Simulation summary

r2SCAN+rVV10 gives Sc2SI2 (space group R-3m) a minimum scandium–sulfur bond distance d_min of 2.58 Å and a minimum scandium–iodine bond distance d_min of 2.96 Å.
r2SCAN+U predicts that EuNpO3 (space group Pnma, No. 62) has a minimum neptunium–oxygen bond distance d_min of 2.25 Å and a minimum europium–oxygen bond distance d_min of 2.43 Å.
r2SCAN+rVV10 predicts that Sr2PdGa (space group R3m, No. 160) has a minimum palladium–gallium bond distance d_min of 2.55 Å, a minimum strontium–palladium bond distance d_min of 3.25 Å and a minimum strontium–gallium bond distance d_min of 3.26 Å.
DFT-r2SCAN predicts that VFe2Pd8 (space group C2/m, No. 12) has a minimum iron–palladium bond distance d_min of 2.61 Å and a minimum vanadium–palladium bond distance d_min of 2.67 Å.
DFT-r2SCAN predicts that Rb3Ag2ZnF9 (space group P-3m1) has a minimum zinc–fluorine bond distance d_min of 2.02 Å, a minimum silver–fluorine bond distance d_min of 2.17 Å and a minimum rubidium–fluorine bond distance d_min of 3.01 Å.
DFT-r2SCAN gives Co2AuAl3 (space group P4/mmm) a minimum cobalt–aluminum bond distance d_min of 2.44 Å and a minimum gold–aluminum bond distance d_min of 2.74 Å.
r2SCAN+rVV10 gives Fr2TlBr4 (space group I4/mmm, No. 139) a minimum thallium–bromine bond distance d_min of 2.83 Å and a minimum francium–bromine bond distance d_min of 3.62 Å.
DFT-r2SCAN gives Au4Bi (space group Imma) an Au–Au nearest-neighbor distance of 2.78 Å and a minimum gold–bismuth bond distance d_min of 3.01 Å.
DFT-r2SCAN gives TaMoCo4 (space group P-3m1, No. 164) a Co–Co nearest-neighbor distance of 2.33 Å, a minimum molybdenum–cobalt bond distance d_min of 2.68 Å and a minimum tantalum–cobalt bond distance d_min of 2.76 Å.
DFT-r2SCAN predicts that Pd6TeSe (space group Amm2, No. 38) has a minimum palladium–selenium bond distance d_min of 2.58 Å and a minimum palladium–tellurium bond distance d_min of 2.67 Å.
r2SCAN+rVV10 predicts that K2TlGeBr5 (space group Cmc21, No. 36) has a minimum germanium–bromine bond distance d_min of 2.50 Å, a minimum thallium–bromine bond distance d_min of 3.07 Å and a minimum potassium–bromine bond distance d_min of 3.23 Å.
DFT-r2SCAN gives OsO(PO4) (space group C2/c) a minimum phosphorus–oxygen bond distance d_min of 1.53 Å and a minimum osmium–oxygen bond distance d_min of 1.86 Å.
DFT-r2SCAN gives HfCo4Cu (space group F-43m) a Co–Co nearest-neighbor distance of 2.37 Å, a minimum cobalt–copper bond distance d_min of 2.78 Å and a minimum hafnium–cobalt bond distance d_min of 2.78 Å.
DFT-r2SCAN predicts that CoHf4S8 (space group C2/m) has a minimum cobalt–sulfur bond distance d_min of 2.48 Å and a minimum hafnium–sulfur bond distance d_min of 2.52 Å.
r2SCAN+rVV10 gives C6H8Be2F6N4 (space group C2/c, No. 15) a minimum nitrogen–hydrogen bond distance d_min of 1.03 Å, a minimum carbon–hydrogen bond distance d_min of 1.08 Å, a C–C nearest-neighbor distance of 1.40 Å and a minimum beryllium–fluorine bond distance d_min of 1.52 Å.
DFT-r2SCAN predicts that Y5In4 (space group P63/mcm, No. 193) has a minimum yttrium–indium bond distance d_min of 3.14 Å and an Y–Y nearest-neighbor distance of 3.34 Å.
DFT-r2SCAN gives YMn2Ga5 (space group I4/mmm, No. 139) a minimum manganese–gallium bond distance d_min of 2.60 Å and a minimum yttrium–gallium bond distance d_min of 2.89 Å.
DFT-r2SCAN predicts that Ba2ZnGa5 (space group Cmcm) has a Ga–Ga nearest-neighbor distance of 2.49 Å, a minimum zinc–gallium bond distance d_min of 2.54 Å and a minimum barium–gallium bond distance d_min of 3.47 Å.
DFT-r2SCAN gives PdS2 (space group Pnnm) a S–S nearest-neighbor distance of 2.03 Å and a minimum palladium–sulfur bond distance d_min of 2.43 Å.
r2SCAN+rVV10 gives Na5AgI6 (space group C2/m) a minimum silver–iodine bond distance d_min of 3.08 Å and a minimum sodium–iodine bond distance d_min of 3.16 Å.
DFT-r2SCAN gives TbNi2P2 (space group I4/mmm, No. 139) a minimum nickel–phosphorus bond distance d_min of 2.26 Å and a minimum terbium–phosphorus bond distance d_min of 2.97 Å.
DFT-r2SCAN predicts that Y2In3Si2 (space group C2/m, No. 12) has a Si–Si nearest-neighbor distance of 2.32 Å, a minimum indium–silicon bond distance d_min of 2.78 Å and a minimum yttrium–silicon bond distance d_min of 2.99 Å.
r2SCAN+rVV10 gives Ra2NiSb2 (space group C2/m, No. 12) a minimum nickel–antimony bond distance d_min of 2.49 Å and a minimum radium–antimony bond distance d_min of 3.58 Å.
DFT-r2SCAN predicts that BaLa3Ru (space group Pmmm, No. 47) has a minimum lanthanum–ruthenium bond distance d_min of 2.83 Å and a minimum barium–lanthanum bond distance d_min of 4.21 Å.